Computed values

1. Au2 Pd5 Y1 (#139): r2SCAN meta-GGA interband part of Im ε(ω) at a photon energy of 0.5 eV 39, interband part of Im ε(ω) at a photon energy of 0.75 eV 50, interband part of Im ε(ω) at a photon energy of 1 eV 50, interband part of Im ε(ω) at a photon energy of 1.25 eV 36, interband part of Im ε(ω) at a photon energy of 1.5 eV 26, interband part of Im ε(ω) at a photon energy of 2 eV 21